DFT results

Compound  Symmetry  Theory  Result
Sc₄Ga₃Sn  Imm2, #44  r²SCAN  electrons per atom (filled shells, Sn 5s) 1.3; band centre from the Fermi level (filled shells, Sn 5s) -7.90 eV; electrons per atom (filled shells, Sn 5p) 3.1; band centre from the Fermi level (filled shells, Sn 5p) -2.73 eV
Sc₆Au₅Sn  Immm, #71  r²SCAN  electrons per atom (filled shells, Sc 3d) 1.9; band centre from the Fermi level (filled shells, Sc 3d) -2.42 eV; electrons per atom (filled shells, Au 5d) 9.6; band centre from the Fermi level (filled shells, Au 5d) -5.22 eV; electrons per atom (filled shells, Sn 5s) 1.5; band centre from the Fermi level (filled shells, Sn 5s) -8.03 eV
TaCo₂B₂  I4/mmm, #139  r²SCAN  electrons per atom (filled shells, Ta 5d) 3.8; band centre from the Fermi level (filled shells, Ta 5d) -3.73 eV; electrons per atom (filled shells, Co 3d) 7.8; band centre from the Fermi level (filled shells, Co 3d) -2.38 eV; electrons per atom (filled shells, B 2p) 2.7; band centre from the Fermi level (filled shells, B 2p) -4.58 eV
YTi₂Ga₂  I4/mmm, #139  r²SCAN  electrons per atom (filled shells, Ga 4p) 2.6; band centre from the Fermi level (filled shells, Ga 4p) -2.00 eV
SnB₄S₇  Pmn2₁, #31  r²SCAN  electrons per atom (filled shells, Sn 5s) 1.9; band centre from the valence band top (filled shells, Sn 5s) -5.08 eV; electrons per atom (filled shells, Sn 5p) 1.6; electrons per atom (filled shells, B 2p) 2.3; electrons per atom (filled shells, S 3p) 4.3; band centre from the valence band top (filled shells, S 3p) -3.68 eV
Cs4InAsCl12  P4/mmm  r2SCAN+rVV10  electrons per atom (filled shells, Cs 5p) 6.0; band centre from the valence band top (filled shells, Cs 5p) -6.02 eV; electrons per atom (filled shells, In 5s) 0.8; band centre from the valence band top (filled shells, In 5s) -5.46 eV; electrons per atom (filled shells, In 5p) 1.4; electrons per atom (filled shells, As 4s) 0.8
Tl₂Se₃O₇  P1̄, #2  r²SCAN  electrons per atom (filled shells, Tl 6s) 1.9; band centre from the valence band top (filled shells, Tl 6s) -2.46 eV; electrons per atom (filled shells, Tl 6p) 0.6; band centre from the valence band top (filled shells, Tl 6p) -2.56 eV; electrons per atom (filled shells, Se 4p) 2.1; band centre from the valence band top (filled shells, Se 4p) -4.83 eV
tellurium pentoxide (Te₂O₅)  P2₁, #4  r²SCAN  electrons per atom (filled shells, Te 5s) 1.1; band centre from the valence band top (filled shells, Te 5s) -8.78 eV; electrons per atom (filled shells, Te 5p) 1.5; band centre from the valence band top (filled shells, Te 5p) -5.05 eV; electrons per atom (filled shells, O 2p) 5.0; band centre from the valence band top (filled shells, O 2p) -2.69 eV